| compound | space group | method | result |
|---|---|---|---|
| Co2CaSiSb | I4mm, tetragonal | r2SCAN meta-GGA | volume of the unit cell 170.2 Å³; number of formula units Z 2 |
| Zr6RuIn2 | P-62m | OFR2 | unit cell volume (Z = 1) 193.1 Å³; volume per atom 21.45 Å³ |
| V2Hf2CN2 | Imm2, orthorhombic | r2SCAN+SOC | volume of the unit cell (Z = 2) 164.2 Å³ |
| InBaKP2 | Cmc21, orthorhombic | DFT (PBE) | unit cell volume 634.8 Å³; number of atoms in the cell 20 |
| Ni3Sn | P63/mmc | PET-MAD-S 1.6 (machine-learned potential) | cell volume V (8 atoms) 100.2 Å³; volume per atom 12.53 Å³ |
| MgP2O6 | C2/m, monoclinic | DFT (PBEsol) | conventional cell volume 206.1 Å³; number of formula units Z 2 |
| CaN6 | Fddd, orthorhombic | PET-MAD-S 1.6 (machine-learned potential) | cell volume V (Z = 8) 739.8 Å³ |
| Al2HfTi3C2 | P3m1, trigonal | OFR2 | cell volume V 115.2 Å³; number of formula units Z 1; volume per atom 14.40 Å³ |
| half-Heusler CoHfSb | - | r2SCAN meta-GGA | unit-cell volume (12 atoms) 219.1 Å³ |
| BiPd4Zr3As3 | I222, orthorhombic | HSE06 hybrid DFT | volume of the unit cell 464.6 Å³; number of formula units Z 2 |
| PtFeP6 | C2/m, monoclinic | r2SCAN meta-GGA | volume of the conventional unit cell 493.1 Å³; number of formula units Z 4 |
| cubic perovskite CdCsF3 | Pm-3m, cubic | DFT-LDA | unit cell volume (Z = 1) 85.93 Å³; volume per atom 17.19 Å³ |
| tetragonal KN3 | - | SG4 | cell volume V (16 atoms) 267.8 Å³; volume per atom 16.74 Å³ |
| Cd2SrP2 | C2/m, monoclinic | PBEsol+D3 | cell volume V 226.0 Å³; number of atoms in the cell 10; volume per atom 22.60 Å³ |
| Sr2P2Se6 | P21/c, monoclinic | r2SCAN+rVV10 | conventional cell volume 533.6 Å³; number of atoms in the cell 20 |
| BiIn | Pmmn, orthorhombic | DFT-LDA | cell volume V 112.8 Å³; number of formula units Z 2 |
| ZnCdAsI | R3m, rhombohedral | PBE+D3(BJ) | conventional cell volume (hexagonal axes) 365.8 Å³; number of formula units Z 3 |
| LuScB2O6 | R-3, rhombohedral | HSE06 hybrid DFT | volume of the unit cell (hexagonal axes) 320.1 Å³; number of formula units Z 3 |
| RbLiF2 | C2/c | SevenNet-l3i5 (machine-learned potential) | volume of the unit cell 533.7 Å³; number of formula units Z 8 |
| InPd5As | P4/mmm, tetragonal | r2SCAN meta-GGA | unit cell volume 113.8 Å³; number of formula units Z 1 |
| Bi2Sb4Se2Te7 | C2/m, monoclinic | PET-OMat-S+D3(BJ) (machine-learned potential) | unit cell volume (30 atoms) 939.5 Å³; volume per atom 31.32 Å³ |
| CrTh(PO4)2 | P-1 | r2SCAN+U | unit cell volume 276.7 Å³; number of atoms in the cell 24 |
| Co3VSe4 | P-43m, cubic | r2SCAN meta-GGA | unit-cell volume (Z = 1) 148.6 Å³; volume per atom 18.58 Å³ |
| BiO2 | P42/mnm, tetragonal | LAK | conventional cell volume (6 atoms) 95.14 Å³; volume per atom 15.86 Å³ |
| ZnCa2LiN | P4/mmm, tetragonal | r2SCAN meta-GGA | unit cell volume (Z = 1) 98.25 Å³; volume per atom 19.65 Å³ |
| W8Cr | I4/mmm | r2SCAN meta-GGA | cell volume 278.5 Å³; number of atoms in the cell 18 |
| BAl5P6 | Cm, monoclinic | PET-OMAD-S (machine-learned potential) | unit-cell volume (Z = 2) 451.9 Å³ |
| RuWV2P4 | P21, monoclinic | r2SCAN meta-GGA | volume of the unit cell (16 atoms) 218.4 Å³ |
| ordered Mg0.5Zn0.5Se | P3m1, trigonal | MACE-MPA-0 (machine-learned potential) | unit cell volume 305.6 Å³; number of atoms in the cell 12 |
| Al8Fe3CoN12 | P3m1, trigonal | r2SCAN meta-GGA | unit-cell volume 252.2 Å³; number of atoms in the cell 24; volume per atom 10.51 Å³ |
| Sr(NO3)2 | Pa-3 | RPBE | cell volume V (36 atoms) 546.1 Å³; volume per atom 15.17 Å³ |
| Pd3As | I-4, tetragonal | PET-MAD-S 1.6 (machine-learned potential) | unit cell volume 489.8 Å³; number of atoms in the cell 32; volume per atom 15.31 Å³ |